DFT results

r²SCAN run on Zn5S2Te3 (I-4m2) finished: softest optical mode frequency at q = 0 (negative if unstable) = 46.17 cm⁻¹, average electronic part of the relative permittivity = 7.025, isotropically averaged refractive index n(λ → ∞) = 2.651
LDA run on alpha-antimony telluride, +2.4% shear strain between [1-100] and [11-20] finished: softest optical mode frequency at q = 0 (negative if unstable) = 50.97 cm⁻¹
PET-MAD-S 1.6 (machine-learned potential) run on Ti2MoAlN2 (Imm2), at 4 GPa finished: softest optical mode frequency at q = 0 (negative if unstable) = 179.8 cm⁻¹
r²SCAN run on VPbO2 (R-3m), +3% uniaxial strain along [1-100] finished: softest optical mode frequency at q = 0 (negative if unstable) = 29.72 cm⁻¹